[r²SCAN] tetragonal Ag16Ge8Mg7O32Zn (space group I-4): unit cell volume = 1759 Å³, number of formula units Z = 2, volume per atom = 13.74 Å³